When LaYNiCu (F-43m) is calculated with r2SCAN, the reflectance (450 nm) is 39 %, the reflectance (550 nm) is 49 %, the reflectance (633 nm) is 46 % and the reflectance (650 nm) is 45 %.